DFT results

When GaAl4Sb5 (Imm2) is calculated with HSE06+SOC, the S_undoped(900 K) is -148 μV/K.

When Ag6MgF8 (R-3) is calculated with r2SCAN+SOC (remark: The undoped crystal's own electrons and holes change the coefficient by 10 μV/K or more up to 10¹⁸ per cm³ at 600 K and up to 10²⁰ at 900 K, and the second set's often at heavier doping and lower temperature too. Those values, of which some even have their sign reversed, hang on the gap, and on giving electrons and holes the same relaxation time. r2SCAN usually makes a gap too narrow. HSE06 gives these bands a gap of 2.28 eV; The holes are so heavy that they may hop rather than move in bands, which the calculation assumes), the thermoelectric power of the undoped crystal parallel to the a axis at 600 K is -762 μV/K, the thermoelectric power of the undoped crystal parallel to the a axis at 900 K is -509 μV/K, the Seebeck coefficient S_c of the undoped material at 600 K is -764 μV/K and the Seebeck coefficient S_c of the undoped material at 900 K is -511 μV/K.

When Hg2As3Br (C2/c) is calculated with HSE06+SOC, the intrinsic S(900 K) along the σ_max axis is -375 μV/K, the 900 K undoped thermopower along the axis of second-highest σ is -434 μV/K and the intrinsic S at T = 900 K along the principal axis with the smallest σ is -132 μV/K.

We ran r2SCAN+SOC on Au1 Ba1 La1 Se2 Te1 (Cmcm) and found that its thermoelectric power of the undoped crystal parallel to the a axis at 900 K is 39 μV/K, its intrinsic Seebeck coefficient along the b axis at 900 K is -809 μV/K and its Seebeck coefficient S_c of the undoped material at 900 K is 203 μV/K.

We ran r2SCAN+SOC on Ni1 P2 W1 (P63/mmc) (remark: The undoped crystal's own electrons and holes change the coefficient by 10 μV/K or more up to 10²¹ per cm³ at 300 K, up to 10²¹ at 600 K and up to 10²¹ at 900 K, and the second set's often at heavier doping and lower temperature too. Those values, of which some even have their sign reversed, hang on the overlap, and on giving electrons and holes the same relaxation time. r2SCAN can close a real gap. HSE06 gives these bands no gap) and found that its thermoelectric power of the undoped crystal parallel to the a axis at 600 K is -16 μV/K, its thermoelectric power of the undoped crystal parallel to the a axis at 900 K is -23 μV/K, its Seebeck coefficient S_c of the undoped material at 600 K is 13 μV/K and its Seebeck coefficient S_c of the undoped material at 900 K is 18 μV/K.

When α-SnS (Pnma) is calculated with HSE06+SOC, the thermoelectric power of the undoped crystal parallel to the a axis at 600 K is -844 μV/K, the thermoelectric power of the undoped crystal parallel to the a axis at 900 K is -645 μV/K, the intrinsic Seebeck coefficient along the b axis at 600 K is -217 μV/K, the intrinsic Seebeck coefficient along the b axis at 900 K is -94 μV/K, the Seebeck coefficient S_c of the undoped material at 600 K is -382 μV/K and the Seebeck coefficient S_c of the undoped material at 900 K is -282 μV/K.

When As4 Pd4 Ti1 Zr2 (Pm) is calculated with HSE06+SOC, the intrinsic S(300 K) along the σ_max axis is -8 μV/K, the intrinsic S(600 K) along the σ_max axis is -15 μV/K, the intrinsic S(900 K) along the σ_max axis is -18 μV/K, the 300 K undoped thermopower along the axis of second-highest σ is 9 μV/K, the 600 K undoped thermopower along the axis of second-highest σ is 17 μV/K and the 900 K undoped thermopower along the axis of second-highest σ is 27 μV/K.

When Hg1 S1 (P63/m) is calculated with r2SCAN+SOC (remark: The undoped crystal's own electrons and holes change the coefficient by 10 μV/K or more up to 10¹⁸ per cm³ at 300 K, up to 10¹⁹ at 600 K and up to 10²⁰ at 900 K, and the second set's often at heavier doping and lower temperature too. Those values, of which some even have their sign reversed, hang on the gap, and on giving electrons and holes the same relaxation time. r2SCAN usually makes a gap too narrow. HSE06 gives these bands a gap of 0.67 eV), the thermoelectric power of the undoped crystal parallel to the a axis at room temperature is -195 μV/K, the thermoelectric power of the undoped crystal parallel to the a axis at 600 K is -156 μV/K, the thermoelectric power of the undoped crystal parallel to the a axis at 900 K is -153 μV/K, the Seebeck coefficient S_c of the undoped material at 600 K is -2 μV/K and the Seebeck coefficient S_c of the undoped material at 900 K is 1 μV/K.

When Re1 Te2 (P-1) is calculated with r2SCAN+SOC (remark: The undoped crystal's own electrons and holes change the coefficient by 10 μV/K or more up to 10¹⁹ per cm³ at 600 K and up to 10²⁰ at 900 K, and the second set's often at heavier doping and lower temperature too. Those values hang on the gap, and on giving electrons and holes the same relaxation time. r2SCAN usually makes a gap too narrow. HSE06 gives these bands a gap of 0.81 eV), the intrinsic S at room temperature along the principal axis with the smallest σ is 26 μV/K, the intrinsic S at T = 600 K along the principal axis with the smallest σ is 95 μV/K and the intrinsic S at T = 900 K along the principal axis with the smallest σ is 109 μV/K.

When Bi2 Cu2 O2 Se1 Te1 (P4mm) is calculated with HSE06+SOC, the S_undoped(600 K) is -15 μV/K and the S_undoped(900 K) is -19 μV/K.

When Ba2 Bi2 Zn1 (Ibam) is calculated with r2SCAN+SOC (remark: The undoped crystal's own electrons and holes change the coefficient by 10 μV/K or more up to 10²⁰ per cm³ at 300 K, up to 10²⁰ at 600 K and up to 10²⁰ at 900 K, and the second set's often at heavier doping and lower temperature too. Those values hang on the overlap, and on giving electrons and holes the same relaxation time. r2SCAN can close a real gap. HSE06 gives these bands no gap), the thermoelectric power of the undoped crystal parallel to the a axis at room temperature is 40 μV/K, the thermoelectric power of the undoped crystal parallel to the a axis at 600 K is 57 μV/K, the thermoelectric power of the undoped crystal parallel to the a axis at 900 K is 52 μV/K, the intrinsic Seebeck coefficient along the b axis at room temperature is -28 μV/K, the intrinsic Seebeck coefficient along the b axis at 600 K is -35 μV/K and the intrinsic Seebeck coefficient along the b axis at 900 K is -42 μV/K.

When Nb1 Pt2 Sn2 Y1 (Pmn21) is calculated with HSE06+SOC, the S_undoped(600 K) is -87 μV/K and the S_undoped(900 K) is -84 μV/K.

We ran HSE06+SOC on Bi1 K1 Se2 (R-3m) and found that its thermoelectric power of the undoped crystal parallel to the a axis at 900 K is -409 μV/K and its Seebeck coefficient S_c of the undoped material at 900 K is -376 μV/K.

We ran r2SCAN+SOC on defect chalcopyrite HgGa2Se4 and found that its S_undoped(900 K) is -567 μV/K.

When Bi3InS6 (R3m) is calculated with HSE06+SOC, the thermoelectric power of the undoped crystal parallel to the a axis at 600 K is -476 μV/K and the thermoelectric power of the undoped crystal parallel to the a axis at 900 K is -350 μV/K.

We ran HSE06+SOC on Bi3In5S12 (C2/m) and found that its intrinsic S(900 K) along the σ_max axis is -810 μV/K, its 900 K undoped thermopower along the axis of second-highest σ is 21 μV/K and its intrinsic S at T = 900 K along the principal axis with the smallest σ is -411 μV/K.

We ran HSE06+SOC on Cd1 Ge2 Y2 (P4/mbm) and found that its thermoelectric power of the undoped crystal parallel to the a axis at room temperature is 5 μV/K, its thermoelectric power of the undoped crystal parallel to the a axis at 600 K is 12 μV/K, its thermoelectric power of the undoped crystal parallel to the a axis at 900 K is 21 μV/K, its Seebeck coefficient S_c of the undoped material at room temperature is -9 μV/K, its Seebeck coefficient S_c of the undoped material at 600 K is -15 μV/K and its Seebeck coefficient S_c of the undoped material at 900 K is -19 μV/K.

When cubic CaAuBi is calculated with r2SCAN+SOC (remark: The undoped crystal's own electrons and holes change the coefficient by 10 μV/K or more up to 10²⁰ per cm³ at 300 K, up to 10²⁰ at 600 K and up to 10²⁰ at 900 K, and the second set's often at heavier doping and lower temperature too. Those values, of which some even have their sign reversed, hang on the overlap, and on giving electrons and holes the same relaxation time. r2SCAN can close a real gap. HSE06 gives these bands no gap), the S_undoped(300 K) is -33 μV/K, the S_undoped(600 K) is -56 μV/K and the S_undoped(900 K) is -68 μV/K.

When Ag2 Ge1 S4 Sr1 (I222) is calculated with r2SCAN+SOC (remark: The undoped crystal's own electrons and holes change the coefficient by 10 μV/K or more up to 10¹⁸ per cm³ at 900 K, and the second set's often at heavier doping and lower temperature too. Those values hang on the gap, and on giving electrons and holes the same relaxation time. r2SCAN usually makes a gap too narrow. HSE06 gives these bands a gap of 1.41 eV), the thermoelectric power of the undoped crystal parallel to the a axis at 600 K is -203 μV/K, the thermoelectric power of the undoped crystal parallel to the a axis at 900 K is -121 μV/K, the intrinsic Seebeck coefficient along the b axis at 600 K is -102 μV/K, the intrinsic Seebeck coefficient along the b axis at 900 K is -41 μV/K, the Seebeck coefficient S_c of the undoped material at 600 K is -282 μV/K and the Seebeck coefficient S_c of the undoped material at 900 K is -214 μV/K.

We ran r2SCAN+SOC on Al5 Sb3 Te3 (Pmm2) (remark: The undoped crystal's own electrons and holes change the coefficient by 10 μV/K or more up to 10¹⁸ per cm³ at 900 K, and the second set's often at heavier doping and lower temperature too. Those values hang on the gap, and on giving electrons and holes the same relaxation time. r2SCAN usually makes a gap too narrow. HSE06 gives these bands a gap of 1.43 eV) and found that its thermoelectric power of the undoped crystal parallel to the a axis at 900 K is -49 μV/K, its intrinsic Seebeck coefficient along the b axis at 600 K is -1175 μV/K, its intrinsic Seebeck coefficient along the b axis at 900 K is -872 μV/K, its Seebeck coefficient S_c of the undoped material at 600 K is -704 μV/K and its Seebeck coefficient S_c of the undoped material at 900 K is -582 μV/K.

We ran r2SCAN+SOC on Cu3N (Pm-3m) (remark: The undoped crystal's own electrons and holes change the coefficient by 10 μV/K or more up to 10¹⁸ per cm³ at 300 K, up to 10²⁰ at 600 K and up to 10²⁰ at 900 K, and the second set's often at heavier doping and lower temperature too. Those values, of which some even have their sign reversed, hang on the gap, and on giving electrons and holes the same relaxation time. r2SCAN usually makes a gap too narrow. HSE06 gives these bands a gap of 0.76 eV) and found that its S_undoped(300 K) is -238 μV/K, its S_undoped(600 K) is -176 μV/K and its S_undoped(900 K) is -149 μV/K.

When AgInGeTe4 (I-4) is calculated with r2SCAN+SOC (remark: The undoped crystal's own electrons and holes change the coefficient by 10 μV/K or more up to 10¹⁸ per cm³ at 900 K, and the second set's often at heavier doping and lower temperature too. Those values hang on the gap, and on giving electrons and holes the same relaxation time. r2SCAN usually makes a gap too narrow. HSE06 gives these bands a gap of 1.10 eV), the thermoelectric power of the undoped crystal parallel to the a axis at 600 K is 131 μV/K, the thermoelectric power of the undoped crystal parallel to the a axis at 900 K is 108 μV/K, the Seebeck coefficient S_c of the undoped material at 600 K is -25 μV/K and the Seebeck coefficient S_c of the undoped material at 900 K is 33 μV/K.

We ran r2SCAN+SOC on Ca2Zn2P3 (C2/m) (remark: The undoped crystal's own electrons and holes change the coefficient by 10 μV/K or more up to 10¹⁸ per cm³ at 600 K and up to 10¹⁹ at 900 K, and the second set's often at heavier doping and lower temperature too. Those values hang on the gap, and on giving electrons and holes the same relaxation time. r2SCAN usually makes a gap too narrow. HSE06 gives these bands a gap of 0.98 eV) and found that its intrinsic S(300 K) along the σ_max axis is 88 μV/K, its intrinsic S(600 K) along the σ_max axis is 35 μV/K, its intrinsic S(900 K) along the σ_max axis is 32 μV/K, its 300 K undoped thermopower along the axis of second-highest σ is 147 μV/K, its 600 K undoped thermopower along the axis of second-highest σ is 78 μV/K and its 900 K undoped thermopower along the axis of second-highest σ is 51 μV/K.

When pyrite-type ZnSe2 is calculated with r2SCAN+SOC (remark: The undoped crystal's own electrons and holes change the coefficient by 10 μV/K or more up to 10¹⁸ per cm³ at 900 K, and the second set's often at heavier doping and lower temperature too. Those values hang on the gap, and on giving electrons and holes the same relaxation time. r2SCAN usually makes a gap too narrow. HSE06 gives these bands a gap of 1.64 eV), the S_undoped(600 K) is 110 μV/K and the S_undoped(900 K) is 144 μV/K.

When Ag2 Be1 Sn1 Te4 (I-42m) is calculated with r2SCAN+SOC (remark: The undoped crystal's own electrons and holes change the coefficient by 10 μV/K or more up to 10²⁰ per cm³ at 300 K, up to 10²⁰ at 600 K and up to 10²¹ at 900 K, and the second set's often at heavier doping and lower temperature too. Those values, of which some even have their sign reversed, hang on the overlap, and on giving electrons and holes the same relaxation time. r2SCAN can close a real gap), the S_undoped(300 K) is -3 μV/K, the S_undoped(600 K) is -9 μV/K and the S_undoped(900 K) is -10 μV/K.

We ran HSE06+SOC on Bi2 O1 Sr4 (I4/mmm) and found that its S_undoped(600 K) is -64 μV/K and its S_undoped(900 K) is -32 μV/K.

We ran r2SCAN+SOC on Cd4 Mg1 Te5 (I-4m2) and found that its S_undoped(900 K) is -502 μV/K.

We ran HSE06+SOC on Cl4 Cs2 I2 Pd1 (I4/mmm) and found that its thermoelectric power of the undoped crystal parallel to the a axis at 900 K is 240 μV/K and its Seebeck coefficient S_c of the undoped material at 900 K is -701 μV/K.

When Ba2SrTe3 (P-3m1) is calculated with r2SCAN+SOC, the S_undoped(900 K) is -338 μV/K.

We ran r2SCAN+SOC on SnSe5 (C2/m) (remark: The undoped crystal's own electrons and holes change the coefficient by 10 μV/K or more up to 10¹⁸ per cm³ at 600 K and up to 10¹⁹ at 900 K, and the second set's often at heavier doping and lower temperature too. Those values, of which some even have their sign reversed, hang on the gap, and on giving electrons and holes the same relaxation time. r2SCAN usually makes a gap too narrow. HSE06 gives these bands a gap of 0.76 eV) and found that its intrinsic S at room temperature along the principal axis with the smallest σ is -250 μV/K, its intrinsic S at T = 600 K along the principal axis with the smallest σ is -92 μV/K and its intrinsic S at T = 900 K along the principal axis with the smallest σ is -43 μV/K.

We ran HSE06+SOC on As2 Co1 (P21/c) and found that its intrinsic S(300 K) along the σ_max axis is 64 μV/K, its intrinsic S(600 K) along the σ_max axis is 41 μV/K, its intrinsic S(900 K) along the σ_max axis is -22 μV/K, its 300 K undoped thermopower along the axis of second-highest σ is -3 μV/K, its 600 K undoped thermopower along the axis of second-highest σ is -57 μV/K and its 900 K undoped thermopower along the axis of second-highest σ is 22 μV/K.

We ran r2SCAN+SOC on Ba1 Cu1 La1 Se3 (Cmcm) and found that its thermoelectric power of the undoped crystal parallel to the a axis at 900 K is -504 μV/K, its intrinsic Seebeck coefficient along the b axis at 900 K is -427 μV/K and its Seebeck coefficient S_c of the undoped material at 900 K is -445 μV/K.